Computed values

CaPd4Bi in F-43m
functional: DFT-r2SCAN
calcium 3d density of states at the Fermi energy per eV per calcium atom: 0.24
palladium 4d density of states at the Fermi energy per eV per palladium atom: 0.72
bismuth 6s density of states at the Fermi energy per eV per bismuth atom: 0.042
bismuth 6p density of states at the Fermi energy per eV per bismuth atom: 1.03

triclinic La7Nb3W4O30 in No. 2
functional: DFT-r2SCAN
enthalpy of formation: -3.19 eV per atom

(310)-oriented orthorhombic Na2AuBi surface in No. 63, outermost layer Na, subsurface Bi, Na and 2 Au
functional: r²SCAN+rVV10
γ_surf: 0.45 J m⁻²

monoclinic C12H4Cl4S4 in No. 14
functional: r²SCAN+rVV10
minimum carbon–hydrogen bond distance d_min: 1.08 Å
first-neighbor distance r(C–C): 1.38 Å
minimum carbon–chlorine bond distance d_min: 1.73 Å
minimum carbon–sulfur bond distance d_min: 1.77 Å